Calculated properties

1. KCuMnSe2 [No. 119]: r2SCAN+rVV10 unit-cell volume (10 atoms) 222.7 Å³, volume per atom 22.27 Å³
2. NbPt2S3Se3 [Cm]: rVV10 unit cell volume (18 atoms) 387.9 Å³